First-principles data

Ge2Pb3C3Sn2 [R3m, No. 160]
functional: LDA
unit cell volume (hexagonal axes): 631.6 Å³
number of atoms in the cell: 30